## (11-20)-oriented rhombohedral CdGaSbSe surface in R3m, rhombohedral, CdGaSbSe termination above CdGaSbSe
r2SCAN+rVV10 results
outer atoms move out from slab middle (Sb): 0.33 Å
outer atoms move out from slab middle (Cd): -0.52 Å
outer atoms move out from slab middle (Ga): -0.51 Å
outer atoms move out from slab middle (Se): 0.12 Å

## (101)-oriented tetragonal LaFe2Si2 surface in I4/mmm, tetragonal, Si termination above Fe
r2SCAN results
outer atoms move out from slab middle (Si): -0.03 Å

## (001)-oriented orthorhombic LiSrBi surface in Pnma, orthorhombic, Li termination above Bi
r2SCAN+rVV10 results
outer atoms move out from slab middle (Li): -0.05 Å

## (10-10)-oriented trigonal AgTi3S6 surface in P-31c, trigonal, AgTi2S4 termination above Ti2S4
r2SCAN results
outer atoms move out from slab middle (S): 0.27 Å
outer atoms move out from slab middle (Ag): -0.30 Å
outer atoms move out from slab middle (Ti): -0.46 Å

## (110)-oriented orthorhombic HfTi2N surface in Cmmm, orthorhombic, a half-occupied layer of Hf termination above Ti
r2SCAN results
outer atoms move out from slab middle (Hf): -0.26 Å

## CsBrF in I4/mmm, (001) surface, ending in F over Cs
r2SCAN+rVV10 results
outer atoms move out from slab middle (F): -0.01 Å

## (001)-oriented beta-AuSe surface in C2/m, monoclinic, a half-occupied layer of Au termination above Se
r2SCAN+rVV10 results
outer atoms move out from slab middle (Au): -1.10 Å

## (10-12)-oriented hexagonal RuO3 surface in P6_322, hexagonal, 2 O termination above Ru, 2 O and Ru
r2SCAN results
outer atoms move out from slab middle (O): 0.36 Å

## (110)-oriented orthorhombic HfZrCuSi4 surface in Cmcm, orthorhombic, Hf termination above Si
r2SCAN results
outer atoms move out from slab middle (Hf): -0.23 Å

## (10-11)-oriented hexagonal Sc5Sn3Si surface in P6_3/mcm, hexagonal, a half-occupied layer of Sc2Si termination above Sn
r2SCAN results
outer atoms move out from slab middle (Si): -0.01 Å

## Cs2YbCl4 in I4/mmm, (001) surface, ending in Cl over Cs
r2SCAN+rVV10 results
remark: The ionisation energy lies outside the usual range, so it may be wrong
outer atoms move out from slab middle (Cl): 0.00 Å

## (100)-oriented monoclinic Se2S surface in C2, monoclinic, Se termination above S
r2SCAN+rVV10 results
outer atoms move out from slab middle (Se): 0.01 Å

## (010)-oriented monoclinic AgGaSeS surface in Cc, monoclinic, AgSe termination above Ga
r2SCAN results
outer atoms move out from slab middle (Se): 0.47 Å
outer atoms move out from slab middle (Ag): -0.61 Å

## (001)-oriented orthorhombic Y3Pt surface in Pnma, orthorhombic, Pt termination above Y
r2SCAN results
outer atoms move out from slab middle (Pt): -0.71 Å

## (101)-oriented monoclinic RbUO3Cl surface in P2_1/m, monoclinic, Cl (out of UCl) termination above O, U (out of UCl) and O
r2SCAN results
outer atoms move out from slab middle (Cl): -0.16 Å

## (100)-oriented monoclinic C7H9BrCuN surface in C2/c, monoclinic, Cu termination above H
r2SCAN+rVV10 results
outer atoms move out from slab middle (Cu): -0.67 Å

## Tc2P3 in C2/m, (001) surface, ending in TcP over P
r2SCAN results
outer atoms move out from slab middle (Tc): -0.14 Å
outer atoms move out from slab middle (P): 0.04 Å

## (010)-oriented triclinic Gd2Cu(SO4)2(TeO3)2 surface in P-1, triclinic, O termination above O and GdSO2Te
r2SCAN results
outer atoms move out from slab middle (O): -0.17 Å

## (101)-oriented tetragonal SrCu2O2 surface in I4_1/amd, tetragonal, a half-occupied layer of Cu termination above SrO
r2SCAN results
outer atoms move out from slab middle (Cu): -0.89 Å

## (10-11)-oriented rhombohedral MgPdF6 surface in R-3, rhombohedral, a half-occupied layer of Mg termination above F
r2SCAN results
outer atoms move out from slab middle (Mg): -1.53 Å

## (001)-oriented monoclinic Y6P2TeSe3 surface in C2/m, monoclinic, a half-occupied layer of Te termination above Y
r2SCAN results
outer atoms move out from slab middle (Te): 0.30 Å

## (10-10)-oriented hexagonal LuAgPb surface in P-62m, hexagonal, a half-occupied layer of LuAgPb termination above Ag
r2SCAN results
outer atoms move out from slab middle (Lu): -0.27 Å
outer atoms move out from slab middle (Ag): -0.36 Å
outer atoms move out from slab middle (Pb): 0.51 Å

## YCu4In in F-43m, (100) surface, ending in half a plane of Y over 2 Cu
r2SCAN results
outer atoms move out from slab middle (Y): -0.23 Å

## (110)-oriented orthorhombic YAlO3 surface in Cmcm, orthorhombic, AlO termination above Y2AlO3
r2SCAN results
outer atoms move out from slab middle (Al): -1.04 Å
outer atoms move out from slab middle (O): -1.24 Å